Simulation summary

Compound, Space group, Case, Method, Strain-induced change in total energy [meV atom⁻¹], Mean in-plane normal stress in the tension-positive convention [GPa]
CSi2, C2/m, -2.4% biaxial strain in the (100) plane, CHGNet 0.3.0 (machine-learned potential), 8.631, -4.049
Ge1 N2 Zn1, R-3m, +1% biaxial strain in the (0001) plane, PBE+U, 2.935, 4.920